First-principles data

crystal  symmetry  method  result
Pd2F5  C2/c  r²SCAN  volume of the conventional unit cell (Z = 4) 369.6 Å³; volume per atom 13.20 Å³
Ac2HgS4  C2/m  r²SCAN  conventional cell volume (Z = 4) 885.6 Å³
Zn2In2S5  R3m  r²SCAN  volume of the conventional unit cell (hexagonal axes, 27 atoms) 597.5 Å³; volume per atom 22.13 Å³
La3GaTe2  Fddd  r2SCAN+rVV10  unit cell volume (Z = 16) 3184 Å³
In  R-3m  GGA-PBE  cell volume (hexagonal axes, 3 atoms) 83.79 Å³
YBiO2I2  P4mm  r2SCAN+D3(BJ)  conventional cell volume 144.8 Å³; number of formula units Z 1; volume per atom 24.13 Å³
HgN2F2  C2/m  r2SCAN+rVV10  unit-cell volume 166.2 Å³; number of atoms in the cell 10
HfPtNi4  F-43m  PET-OMat-S (machine-learned potential)  unit cell volume (24 atoms) 307.7 Å³